Calculated properties

compound, space group, system, theory, remark, result, observed
Pt(111)/AgGaTe2(101), -, -, r²SCAN+rVV10, -, smallest cross-interface atomic separation 2.38 angstrom; interfacial dipole 0.997 eV, -
Ca2MnO6Zr, P2_1/c, at 300 K, r²SCAN+U, -, lattice thermal conductivity along the a axis 6.0 W/m-K; LTC along the b-axis 5.7 W/m-K; κ_lat (c axis) 6.0 W/m-K, -
LaMg2VN4, P3121, temperature: 300, r2SCAN meta-GGA, -, "largest principal value of the lattice thermal conductivity tensor at 300 K calculated with the r²SCAN functional 3.21 W/m-K; κL (avg., isotopically pure, 300 K, r2SCAN-BTE) 3.22 W/m-K; τ_4ph⁻¹/τ_tot⁻¹ for heat-carrying modes (r2SCAN-BTE, T = 300 K) 7.9 %; mean free path above which phonons carry half of the heat at 300 K (Boltzmann transport, r²SCAN) 46.7 nm; BTE-calculated LTC along the a axis at 300 K using r2SCAN 3.20 W/m-K; lattice thermal conductivity along the b axis at 300 K (BTE, r2SCAN) 3.20 W/m-K", -
RbTbTe3Zn, Cmcm, -, r²SCAN+rVV10, -, conduction-band density-of-states effective mass 0.97 m₀; effective density of states in the conduction band at 300 K 2.4e+19 cm^-3; energy separation to the next conduction band 0.22 eV; hole mass 0.44 m₀; mh* (DOS) 0.73 m₀; effective density of states in the valence band at 300 K 1.6e+19 cm^-3, -
ScSn, I4_1/amd, -, r2SCAN meta-GGA, -, imaginary dielectric function ε2 (interband only) at 3 eV 20; imaginary dielectric function ε2 (interband only) at 5 eV 9.3, -
PPtRu, F-43m, -, r2SCAN meta-GGA, -, volume per atom 14.4 A^3/atom, -
hexagonal gallium(III) sulfide, -, +1% biaxial strain in the (11-20) plane, DFT (PBEsol), -, frequency of the lowest Γ-point optical mode (negative values denote imaginary frequencies) 41.85 cm⁻¹; mean clamped-ion dielectric constant 6.233; orientationally averaged refractive index in the long-wavelength limit 2.497, "unstrained Ga2S3 (γ, F-43m): electronic permittivity 5.8 (298 K, infrared reflectivity)"
Cl6CrIn, C2, at 600 K, r²SCAN+U+rVV10, -, "lattice thermal conductivity along the a axis within a single 100 nm grain 1.7 W/m-K; b-axis lattice thermal conductivity of a single 100 nm grain 1.6 W/m-K; single-grain lattice thermal conductivity κl (c axis, 100 nm grain) 0.54 W/m-K", -
AlSeCl7, P1, -, r²SCAN+rVV10 shifted to the HSE06 gap, -, "real part of the refractive index at 589 nm with the electric field 27° off the b axis 1.94; refractive index (589 nm, 21° from c) 1.97; principal refractive index at 589 nm (20° from a) 2.00", -
Fr2Mg2O12S3, P2_13, -, HSE06 hybrid DFT, -, calculated bandgap 7.52 eV, -
Ti5Si4(100)/YPO4(100), -, -, r²SCAN+rVV10, this method failed a lab check: work of separation, separation work 1.30 J m-2, -
Au4La5Zn, P4/mmm, -, r2SCAN meta-GGA, -, La 5d projected DOS at the Fermi level (states/eV per La atom) 1.06; La 4f projected DOS at the Fermi level (states/eV per La atom) 0.12; Au 5d projected DOS at the Fermi level (states/eV per Au atom) 0.090; Zn 3d projected DOS at the Fermi level (states/eV per Zn atom) 0.020, -
Ca2MgSb2, Cmc21, -, HSE06 hybrid DFT, -, calculated minimum direct band gap 1.34 eV; calculated E_gap with SO coupling 0.85 eV; calculated direct band gap with SOC 1.23 eV, -
LaMoN3, R3c, -, DD-RSH-CAM with spin-orbit coupling, -, calculated bandgap 1.81 eV, -
Nb4Ta4W, I4/mmm, -, r2SCAN meta-GGA, -, modulus of rigidity 55.5 GPa; elastic modulus 152 GPa; ν 0.37; crystal density 13.3 g/cm^3; bulk modulus −V(∂P/∂V) 201 GPa; universal anisotropy factor AU 0.40, -
Ru(10-10)/PbS(100), -, -, r²SCAN+rVV10, this method failed a lab check: work of separation, separation work 2.44 J m-2, -
Ca3Ga3O14Sn2V, P321, -, r2SCAN meta-GGA, -, formation energy -2.34 eV atom⁻¹, -
CoCrTi2, P4/mmm, -, r2SCAN meta-GGA, -, position of the reflectivity dip 460 nm; R at the reflectance dip 52 %, -
Zn2(PO4)(OH), P-1, -, r2SCAN meta-GGA, -, formation energy -1.92 eV atom⁻¹, -
Ag4TeO5, C2/c, -, r2SCAN meta-GGA, -, bulk-to-shear modulus ratio 5.23; longitudinal sound velocity 3.28 km/s; transverse speed of sound 1.28 km/s; Debye sound velocity vD 1.45 km/s; ΘD 181 K; κ_min 0.57 W/m-K, -
ErMnO3, Pnma, -, r²SCAN+U, -, erbium 5d occupation number per atom 1.2; normalized first moment of the occupied Er 5d projected density of states about the VBM -4.49 eV; manganese 3d occupation number per atom 4.9; normalized first moment of the occupied Mn 3d projected density of states about the VBM -4.29 eV; oxygen 2p occupation number per atom 5.0; normalized first moment of the occupied O 2p projected density of states about the VBM -3.93 eV, -
AlC2GaMn4, P-6m2, -, r2SCAN meta-GGA, -, worst-axis ρ0λ 28.2 ×10⁻¹⁶ Ω m², -
chromium thiophosphate, P-1, at 600 K, r²SCAN+rVV10, -, lattice thermal conductivity (kL) 3.4 W/m-K; isotopically pure lattice thermal conductivity 3.4 W/m-K; κph with boundary scattering for 100 nm grains 2.7 W/m-K; lattice thermal diffusivity (D_lat) 1.9 mm²/s; ρc_v 1.81 MJ/(m³ K); mode-heat-capacity-weighted average anharmonic linewidth as a percentage of frequency 2.1, -
Sc2CrGa3, P63/mmc, -, r2SCAN meta-GGA, -, Cr NQCC (absolute value) 4.16 MHz; frequency of the uppermost Cr NQR line 2.08 MHz; principal component of the electric field gradient at the gallium site -7.97 ×10²¹ V/m²; electric field gradient asymmetry η at the gallium nucleus 0.04; Ga NQCC (absolute value) 32.9 MHz; frequency of the uppermost Ga NQR line 16.5 MHz, -